CuN2O8Sr2 (C2/m); optPBE-vdW (remark: doubtful: it includes the strain energy of another functional's geometry); ΔHf -1.25 eV per atom
AlGaLa2O6 (C2/m); r2SCAN meta-GGA; ΔHf -3.29 eV per atom
LaRhPdAl2 (P4/nmm); r2SCAN meta-GGA; ΔHf -0.93 eV per atom
CaCo3Ni8O32P8 (P1); r2SCAN+U; ΔHf -2.10 eV per atom
B2CaO6Si (R-3); rSCAN (remark: doubtful: it includes the strain energy of another functional's geometry); ΔHf -2.95 eV per atom
GaMg3Sn4 (Pmmm); BEEF-vdW; ΔHf -0.05 eV per atom
ScAg3GaBi3 (Pmm2); r2SCAN+rVV10; ΔHf -0.09 eV per atom
Ag2CuPSe4 (I-4); r2SCAN meta-GGA; ΔHf -0.17 eV per atom